First-principles data

1. Zr2MoO6 [P-1]: r2SCAN+U (on a learned potential's structures, which DFT didn't relax again where its forces were small, with any size correction from that potential's own relaxations) hydrogen interstitial migration energy along the most favorable pathway 0.92 eV